| compound | symmetry | method | result |
|---|---|---|---|
| Fr$_5$CuO$_2$Te | P4/mmm, No. 123 | r2SCAN+rVV10 | effective mass of holes in the a–b plane 1.7 m₀ |
| Ca2CoPoO6 | P21/c | r2SCAN+U | hole eff. mass (b direction) 2.0 m₀; valence-band hole effective mass at an angle of 16° to c 2.3 m₀; m$_h$ at 16° to the (100) plane normal 2.6 m₀ |
| alpha-Ga$_4$GeO$_8$ | - | DFT-r2SCAN | m$_h$* (10° from c*) 3.4 m₀; hole eff. mass (b direction) 4.4 m₀; hole band mass in a direction inclined at 10° to [100] 23 m₀ |
| FeHfSbO$_6$ | P4$_2$nm, No. 102 | r2SCAN+U | effective mass of holes in the a–b plane 1.8 m₀; c-axis hole effective mass 2.2 m₀ |
| VOCl$_3$ | Pnma, No. 62 | r2SCAN+rVV10 | hole effective mass along the a axis 2.2 m₀; hole eff. mass (b direction) 2.6 m₀; c-axis hole effective mass 8.7 m₀ |
| C$_{22}$H$_{32}$Cl$_2$Cu$_2$N$_6$O$_{10}$ | P$\bar{1}$, No. 2 | r2SCAN+rVV10 | hole effective mass at 3° from the b axis 22 m₀ |
| BaFeF$_6$ | I4/mmm, No. 139 | r2SCAN+U | effective mass of holes in the a–b plane 1.0 m₀ |
| CaFe$_2$(P$_2$O$_7$)$_2$ | P$\bar{1}$, No. 2 | r2SCAN+U | effective mass of holes in a direction inclined at 7° to [11$\bar{1}$] 2.8 m₀; effective mass of holes in a direction inclined at 15° to [101] 5.8 m₀; effective mass of holes in a direction inclined at 21° to [1$\bar{1}$$\bar{1}$] 22 m₀ |
| Zr2CoIrAs2 | Pm | DFT-r2SCAN | hole eff. mass (b direction) 0.62 m₀; hole effective mass along the a axis 0.71 m₀; hole effective mass perpendicular to the ab plane 6.6 m₀ |
| LiFeHP$_2$O$_7$ | P$\bar{1}$, No. 2 | r2SCAN+U | c-axis hole effective mass 44 m₀ |
| Mg3PtO2(BO3)2 | C2/m | DFT-r2SCAN | hole eff. mass (b direction) 1.7 m₀; c-axis hole effective mass 2.0 m₀ |
| RbGdCl$_4$ | P$\bar{1}$, No. 2 | r2SCAN+rVV10 | hole effective mass at 11° from the normal to the ac plane 2.2 m₀; hole band mass in a direction inclined at 17° to [100] 4.5 m₀; m$_h$* (15° from c*) 13 m₀ |
| Ho$_2$NBrCl$_2$ | C2/m, No. 12 | r2SCAN+rVV10 | hole eff. mass (b direction) 0.87 m₀ |
| ordered VOI$_{0.5}$Br$_{0.5}$ | Pmm2, No. 25 | r2SCAN+U+rVV10 | hole eff. mass (b direction) 0.36 m₀; hole effective mass along the a axis 0.93 m₀ |
| NiP2TeO8 | P21/m | r2SCAN+U | effective mass of holes in a direction inclined at 8° to [101] 3.6 m₀; hole eff. mass (b direction) 8.7 m₀; hole band mass in a direction inclined at 26° to [100] 20 m₀ |
| Li2YAsO | P4/mmm | DFT-r2SCAN | effective mass of holes in the a–b plane 0.11 m₀; c-axis hole effective mass 25 m₀ |
| Na2S | P63/mmc | DFT-r2SCAN | effective mass of holes in the a–b plane 1.9 m₀; c-axis hole effective mass 0.36 m₀ |
| Cs$_2$Zn$_3$GeP$_4$ | C222, No. 21 | r2SCAN+rVV10 | c-axis hole effective mass 0.43 m₀; hole effective mass along the a axis 0.46 m₀; hole eff. mass (b direction) 2.7 m₀ |
| Tl2Pd3PtS6 | P-3m1 | DFT-r2SCAN | effective mass of holes in the a–b plane 0.96 m₀; c-axis hole effective mass 0.55 m₀ |
| C$_{18}$H$_6$F$_{10}$ | P$\bar{1}$, No. 2 | r2SCAN+rVV10 | effective mass of holes in a direction inclined at 10° to [1$\bar{1}$0] 0.49 m₀; valence-band hole effective mass at an angle of 9° to c 5.5 m₀ |
| Ca$_3$Ta$_2$O$_8$ | C2/c, No. 15 | DFT-r2SCAN | c-axis hole effective mass 1.2 m₀ |
| C$_{10}$H$_9$F$_2$N$_3$O | P$\bar{1}$, No. 2 | r2SCAN+rVV10 | hole effective mass at 7° from the b axis 12 m₀; hole band mass in a direction inclined at 11° to [100] 16 m₀ |
| wurtz-stannite Cu$_2$MgSiSe$_4$ | - | DFT-r2SCAN | hole effective mass along the a axis 0.41 m₀; c-axis hole effective mass 2.0 m₀; hole eff. mass (b direction) 2.9 m₀ |
| Na$_2$YVF$_8$ | Cmmm, No. 65 | r2SCAN+U | hole effective mass along the a axis 30 m₀; hole eff. mass (b direction) 44 m₀ |